* K2ZrTaC6 (space group Fm-3m): HSE06 volume of the unit cell 673.5 Å³, number of formula units Z 4
* B2 thallium bromide: MACE-MPA-0 (a learned potential that was trained on PBE), at its own relaxed structure and not DFT's volume of the unit cell (Z = 1) 68.00 Å³